| Compound | Space group | System | Functional | Remark | Maximum PF/τ at 300 K [×10¹⁰ W/(m K² s)] | Maximum PF/τ at 600 K [×10¹⁰ W/(m K² s)] | Maximum PF/τ at 900 K [×10¹⁰ W/(m K² s)] |
|---|---|---|---|---|---|---|---|
| AgIn2SbTe2 | I-4m2 | electrons | r²SCAN with spin–orbit coupling | The undoped crystal's own electrons and holes change the coefficient by 10 μV/K or more up to 10¹⁸ per cm³ at 300 K, up to 10¹⁸ at 600 K and up to 10¹⁹ at 900 K, and the second set's often at heavier doping and lower temperature too. Those values hang on the gap, and on giving electrons and holes the same relaxation time. r2SCAN usually makes a gap too narrow. HSE06 gives these bands a gap of 0.28 eV | 1.4 | 9.1 | 25 |